We ran r2SCAN meta-GGA on LiNbO3-type MgO3Sn and found that its mean Bader charge (Mg) is 1.76 e, its mean Bader charge (Sn) is 2.56 e and its mean Bader charge (O) is -1.44 e.

When CeSe2Br2 (P-1) is calculated with r2SCAN+rVV10, the mean Bader charge (Ce) is 1.90 e, the mean Bader charge (Se) is -0.35 e and the mean Bader charge (Br) is -0.60 e.